* TiN: HSEsol zone-center transverse-optic mode frequency ω$_{TO}$ 568 1/cm
* rock-salt InTe: optB86b-vdW zone-center transverse-optic mode frequency ω$_{TO}$ 86.7 1/cm
* CdSiP2 (space group I-42d): r2SCAN0 (remark: the highest polar mode's) zone-center transverse-optic mode frequency ω$_{TO}$ 499 1/cm
* spinel ZnCo$_{2}$O$_{4}$: RPBE (remark: the highest polar mode's) zone-center transverse-optic mode frequency ω$_{TO}$ 591 1/cm
* Rb$_{2}$ZrF$_{6}$ (space group #164): HSEsol (remark: the highest polar mode's) zone-center transverse-optic mode frequency ω$_{TO}$ 509 1/cm